Calculated properties

- NiPdAuZn [#47]: WC density of states within about 0.4 eV of the Fermi level 0.934 states/eV per atom, spin polarisation near the Fermi level -31.91 %, largest spin moment on one atom 0.340 μB
- ordered TiTa0.5Nb0.5Co6 [#123], [100] axis strained uniaxially by +1.6%: DFT (r2SCAN) density of states within about 0.4 eV of the Fermi level 1.015 states/eV per atom, energy relative to the unstrained cell 2.217 meV/atom, uniaxial stress, positive in tension 4.041 GPa
- Ti2CoN [Cmcm]: DFT (PBEsol) density of states within about 0.4 eV of the Fermi level 0.864 states/eV per atom, highest zone-centre vibration of the computed cell 605.6 cm⁻¹
- kappa-phase Zr9Mo4O3, N_{O} center, 1 in every 6 substituted: r2SCAN+SOC density of states within about 0.4 eV of the Fermi level 0.643 states/eV per atom
- ZrTi4Pt3Si8 [#6]: hybrid DFT (HSE06) density of states within about 0.4 eV of the Fermi level 0.359 states/eV per atom
- SrIrIn [Pnma]: TM density of states within about 0.4 eV of the Fermi level 0.477 states/eV per atom
- Pd9In2Sb [#123], neutral In_{Pd} center (site 4 of 4), 24-atom simulation cell: MS1 density of states within about 0.4 eV of the Fermi level 0.369 states/eV per atom
- Ta3Sn [Pm-3n], Bi substituting for Ta, 1 in 24: DFT (PBEsol) density of states within about 0.4 eV of the Fermi level 0.782 states/eV per atom
- Ag3TeSe4 [#221], C2/m ordering, 50% unlike pairs: DFT (PBEsol) density of states within about 0.4 eV of the Fermi level 0.430 states/eV per atom, energy relative to the C2/m order with 42% unlike pairs -7.964 meV/atom
- Sr4PSe2 [#63], Te_{P} center, 1 in every 6 substituted: DFT (r2SCAN) density of states within about 0.4 eV of the Fermi level 0.422 states/eV per atom
- La4RhO7 [C2/m], neutral La interstitial, 36-atom cell: r2SCAN+D3(BJ)-ATM density of states within about 0.4 eV of the Fermi level 0.001 states/eV per atom
- Ga3AlPBiAs2 [Pm]: BEEF-vdW density of states within about 0.4 eV of the Fermi level 0.045 states/eV per atom, energy of mixing from Ga3AlPAs3 and Ga3AlPBi3 in the Pmm2 structure 37.87 meV/atom